Computed values

PBEsol gives LiMn6In3Sb3 in P-6m2 a cell volume V (13 atoms) of 218.4 Å³.
r²SCAN gives B6Ni3Tb2 in Cmmm a cell volume V of 231.7 Å³ and a number of formula units Z of 2.
PBEsol predicts that Nb2O8SnZr in I-42m has a unit-cell volume (Z = 2) of 258.8 Å³.
r²SCAN gives AlCuLa4 in P21/m a volume of the conventional unit cell (12 atoms) of 352.6 Å³.
PBE predicts that In3Al2AsSb4 in Cm has a unit cell volume of 646.0 Å³, a number of atoms in the cell of 20 and a volume per atom of 32.30 Å³.
PBE gives NaVWO6 in R3 a volume of the unit cell (hexagonal axes) of 336.1 Å³ and a number of formula units Z of 3.
r²SCAN gives TiIrGe in Pnma a cell volume (Z = 4) of 182.7 Å³ and a volume per atom of 15.23 Å³.
r²SCAN gives IrMgPdZr in F-43m a unit cell volume (Z = 4) of 268.3 Å³ and a volume per atom of 16.77 Å³.
PET-OMat-S (machine-learned potential) gives AgInTe2 in Fdd2 a unit-cell volume (Z = 8) of 1123 Å³.
HSE06 predicts that AgCo3NbTa in R3m has a cell volume (hexagonal axes, 18 atoms) of 247.5 Å³.
r²SCAN predicts that InGa2Te4 in I-42m has a volume of the conventional unit cell (14 atoms) of 477.0 Å³ and a volume per atom of 34.07 Å³.
r²SCAN gives AuRhZn6 in Fmmm a cell volume (Z = 4) of 457.6 Å³.
PBEsol gives AcTh2N3 in Immm a cell volume (12 atoms) of 214.4 Å³ and a volume per atom of 17.87 Å³.
r²SCAN gives Au2CuZn3 in P-3m1 a unit-cell volume (6 atoms) of 88.26 Å³.
r2SCAN+D3(BJ) gives Se4TaW in P-3m1 a unit cell volume of 256.2 Å³, a number of atoms in the cell of 12 and a volume per atom of 21.35 Å³.
r2SCAN+U gives Li5NiOF5 in P4/mmm a cell volume V of 99.48 Å³, a number of atoms in the cell of 12 and a volume per atom of 8.290 Å³.
PET-OMAD-S (machine-learned potential) gives AlNaSe2 in I-42d a volume of the conventional unit cell (Z = 4) of 413.0 Å³ and a volume per atom of 25.81 Å³.
non-SCC DFTB (tight binding) predicts that alpha-quartz O2Si in P3221 has a conventional cell volume (Z = 3) of 110.7 Å³.
r²SCAN gives CaNaP in F-43m a cell volume of 308.8 Å³ and a number of formula units Z of 4.
r2SCAN+U predicts that Ca6Co3O12Sc in C2 has a volume of the unit cell (Z = 2) of 499.4 Å³ and a volume per atom of 11.35 Å³.
r²SCAN gives Ta5Nb3Si6 in Amm2 a unit cell volume of 446.7 Å³ and a number of atoms in the cell of 28.
r²SCAN gives AlCuTe4Zn2 in I-42m a conventional cell volume (Z = 2) of 447.7 Å³ and a volume per atom of 27.98 Å³.
WC gives MoSi2-type Ti2Zn a cell volume (6 atoms) of 94.16 Å³.
HSE06 predicts that MgO2Zn in Pna21 has a unit-cell volume (16 atoms) of 189.9 Å³.